First-principles data

PBE run on tetragonal CaOsS3 (space group I4/mcm) finished: cell volume V = 383.6 Å³, number of formula units Z = 4
MACE-MPA-0 (machine-learned potential) run on ferroelectric LiTaO3 (space group R3c) finished: volume of the unit cell (hexagonal axes, 30 atoms) = 326.0 Å³, volume per atom = 10.87 Å³
r²SCAN run on monoclinic Sc3Ag2In4 (space group C2/m) finished: unit cell volume = 386.1 Å³, number of atoms in the cell = 18, volume per atom = 21.45 Å³
PET-OMAD-S (machine-learned potential) run on hexagonal KInO2 (space group P63/mmc) finished: cell volume = 115.1 Å³, number of atoms in the cell = 8